Simulation summary

* Sc2CF2 (P-3m1): DFT (PBEsol) CBM effective mass 0.59 m₀
* Ba4Ti11O26 (P1): r2SCAN meta-GGA CBM effective mass 3.40 m₀